SrPtF6 in No. 166 was studied in derived from r²SCAN and from the RPA on formation and cohesion (on r²SCAN's orbitals), where its random-phase approximation energy of formation relative to the DFT value equals 0.17 eV/atom.